At the revTPSS level, substitutional Pb on the Ti site in anti-CdI2-type Ti2O (substituted fraction x = 1/18) shows a D(E) averaged from about 0.4 eV below to about 0.4 eV above E_F of 0.442 states/eV per atom.
According to r2SCAN+rVV10 with HSE06 band edges, a Ti self-interstitial in TiBa3S5 (No. 140) (in the growth limit that most favours this defect) (remark: further charges may be stable) has a defect formation energy at the valence band maximum (q = +4) of -0.46 eV, a defect formation energy at the valence band maximum (q = +3) of -0.68 eV, a defect formation energy at the valence band maximum (q = +2) of 0.09 eV and a defect formation energy at the valence band maximum (q = +1) of 1.46 eV.
At the r2SCAN+rVV10 shifted to the HSE06 gap level, C11H11BrN2O2S (P-1) shows a zero-frequency electronic refractive index of 1.81, an optical permittivity ε_opt of 3.27, a refractive index n (λ = 589 nm) of 1.87, a zero-frequency electronic birefringence Δn(0) of 0.326, a birefringence Δn at 589 nm of 0.380 and a V-number of 18.
According to HSE06 hybrid DFT, a pair made of a Be vacancy and substitutional Li on the Be site in wurtzite BeO (No. 186) (remark: Li_Be–v_Be can rearrange into a lower defect) has an E_bind (energy cost of separating the pair) for E_F = E_v + E_g/2 of -1.18 eV, an E_bind (energy cost of separating the pair) for n-type limit, E_F = E_c of -1.18 eV and an E_bind (energy cost of separating the pair) for neutral pair from neutral constituents of 1.07 eV.
According to SCAN, BiCa3ClBr2 (No. 123) has an E_form of -1.94 eV/atom.
At the HSE06 hybrid DFT level, CuRbS (No. 139) shows a calculated lowest direct bandgap of 2.912 eV and a hole effective mass m_h* harmonically averaged over directions of 1.380 m0.
At the r2SCAN+rVV10 level, SnCrS3 (No. 148) shows a distance to the convex hull of 65 meV/atom, an energy of cohesion of 4.01 eV/atom, a crystal density of 4.23 g/cm³ and a formation energy per atom including spin-orbit coupling of -0.722 eV/atom.
According to r2SCAN+rVV10, CeTl9Te6 (No. 87) has a VB1–VB2 splitting in the spin channel of the VBM of 0.03 eV and an absolute VBM↑–VBM↓ separation of 0.04 eV.
According to HSE06 with spin–orbit coupling, conduction electrons in WIn2Ba3O9 (No. 164) has a thermopower S with 1e+18 carriers/cm³ at 600 K of -796 μV K⁻¹, a thermopower S with 1e+19 carriers/cm³ at 600 K of -597 μV K⁻¹, a thermopower S with 1e+20 carriers/cm³ at 600 K of -398 μV K⁻¹ and a thermopower S with 1e+21 carriers/cm³ at 600 K of -196 μV K⁻¹.
At the DFT (PBEsol) level, Nb2Ta2V (No. 12) shows a softest optical mode frequency at q = 0 (negative if unstable) of 85.64 1/cm.
At the r2SCAN meta-GGA level, Li8N2Se (No. 109) shows a calculated direct band gap of 2.55 eV.
According to derived from VASP (r2SCAN) and from the RPA on formation and cohesion (on r2SCAN's orbitals), IrN3O6 (No. 146) has an abs(ΔE_f(RPA) − ΔE_f(DFT)) of 0.15 eV/atom.